Q: What does DFT (PBE) give for zinc blende ZnSe in F-43m?
A: The energy difference ΔE with respect to the wurtzite phase is -4.52 meV/atom.